First-principles data

| compound | symmetry | system | method | remark | result |
|---|---|---|---|---|---|
| CuMgSbSe3 | P21/m, no. 11 | - | DFT (r2SCAN) | - | resistivity–mean free path product along the worst axis 256 ×10⁻¹⁶ Ω m² |
| SnSi6C2Ge5 | R3m, no. 160 | lead incorporated on the silicon sublattice (Pb(Si)) (site 5 of 6), on 1 of 18 sublattice sites | DFT (r2SCAN) | - | substitution energy 1.5 eV |
| CaSiS3 | C2/c | - | r2SCAN+rVV10 | - | enthalpy of formation -1.4 eV/atom |
| Ca2VO4Cl | Pbcm, no. 57 | vanadium vacancy (Vac(V)), growth conditions most conducive to defect formation | r2SCAN with HSE06 band edges | further charges may be stable | defect formation energy at mid-gap 4.79 eV |
| Bi2Cu2Al2S3Cl8 | P63/m, no. 176 | - | r2SCAN+rVV10 | - | incompressibility K 23.9 GPa |
| Li4CoPoO6 | C2 | - | r2SCAN+U | - | total magnetic moment per atom 0.0 μB/atom |
| Zr3RhPd2 | Cmmm, no. 65 | - | DFT (r2SCAN) | - | G 18.5 GPa; elastic modulus (E) 53.5 GPa; negative ratio of transverse to axial strain 0.44; density ρ 8.92 g/cm3; incompressibility K 150 GPa; universal elastic anisotropy (AU) 1.9 |
| hexagonal perovskite BaNiO3 | - | cobalt incorporated on the nickel sublattice (Co(Ni)), growth conditions most conducive to defect formation | r2SCAN with HSE06 band edges | - | defect formation energy at mid-gap 0.06 eV |
| Li5CuO4 | C2/m | - | MACE-MPA-0 (machine-learned potential) | - | cell volume per atom 10 Å³ per atom |
| cubic rubidium hexachlorotellurate (110)/cubic germanium(110) heterojunction, fit 2 | - | - | r2SCAN+rVV10 with HSE06 band edges | - | valence band offset (film relative to the substrate) -2.28 eV; conduction band offset (film relative to the substrate) 0.123 eV |
| Al2Rh4O9 | P-3c1, no. 165 | (01-13) slab | DFT (r2SCAN) | - | γ_surf 1.8 J/m^2 |
| Sr9Lu3ScGa2O18 | P-3 | - | DFT (r2SCAN) | - | density ρ 6.33 g/cm3; ΔE vs. competing phases 25 meV atom⁻¹; cohesive energy 5.86 eV/atom |
| La4GeBi2Se | P2/m, no. 10 | - | r2SCAN+rVV10 | - | resistivity–mean free path product along the worst axis 133 ×10⁻¹⁶ Ω m² |
| NiVO3 | P-1 | (010) surface, ending in O over Ni | r2SCAN+U | - | Ni magnetic moment (topmost sites, within atomic spheres) 1.57 μ_B; V magnetic moment (topmost sites, within atomic spheres) 0.65 μ_B |
| Fe2Mn0.25V0.75Al | Fm-3m, no. 225 | random mixed crystal | DFT (r2SCAN) | HSE06's gap comes out narrower than the semilocal one, so one of them is wrong | cell volume per atom 11 Å³ per atom |
| cubic Mg3N2 | - | phosphorus incorporated on the nitrogen sublattice (P(N)), 8a position with (x, y, z) = (0, 0, 0) | r2SCAN with HSE06 band edges | - | trap level Et − Ev (+2/+1) 0.29 eV; trap depth Ec − Et (+2/+1) 2.47 eV; trap level Et − Ev (+1/0) 0.71 eV; trap depth Ec − Et (+1/0) 2.05 eV |
| MoCo2Ir | Cmcm, no. 63 | - | r2SCAN with spin–orbit coupling | - | cobalt orbital moment m_orb for S ∥ c 0.050 μ_B; iridium orbital moment m_orb for S ∥ c -0.009 μ_B; m_orb(Co) for M ∥ b 0.046 μ_B |
| cubic thorium mononitride (111)/trigonal lanthanum oxysulfide (0001) junction | - | - | r2SCAN+rVV10 | this method failed a lab check: work of separation | work per unit area to separate the interface into two free surfaces 1.70 J/m^2 |
| Ti2ReB2 | P4/mbm, no. 127 | valence-band holes | r2SCAN with spin–orbit coupling | The undoped crystal's own electrons and holes change the coefficient by 10 μV/K or more up to 10²¹ per cm³ at 300 K, up to 10²¹ at 600 K and up to 10²¹ at 900 K, and the second set's often at heavier doping and lower temperature too. Those values hang on the overlap, and on giving electrons and holes the same relaxation time. r2SCAN can close a real gap. HSE06 gives these bands no gap | max. power factor/τ (T = 300 K) 0.86 ×10¹⁰ W/(m K² s); max. power factor/τ (T = 600 K) 2.6 ×10¹⁰ W/(m K² s); max. power factor/τ (T = 900 K) 5.4 ×10¹⁰ W/(m K² s) |
| CrWO3 | P21/c, no. 14 | - | r2SCAN+U | - | B0 176 GPa |
| Na2FeF5 | C2/c | - | r2SCAN+U | without LO-TO splitting | maximum zone-center phonon frequency (no LO-TO splitting) 539 cm^-1 |
| Cu6Ga2Al | C2/m, no. 12 | - | DFT (r2SCAN) | - | resistivity–mean free path product along the worst axis 10.1 ×10⁻¹⁶ Ω m² |
| AgMg2AlS4 | I-42m, no. 121 | - | PET-MAD-S 1.6 (machine-learned potential) | - | enthalpy of formation -1.3 eV/atom |
| Y2AgAu | P4/mmm, no. 123 | - | DFT (r2SCAN) | - | unscreened plasma frequency 4.95 eV; √⟨v_F²⟩ 6.19 ×10⁵ m/s; ρλ 13.1 ×10⁻¹⁶ Ω m²; ωp,min 4.81 eV; maximum plasma energy ħω_p 5.23 eV; ρλ product along the best axis 11.9 ×10⁻¹⁶ Ω m² |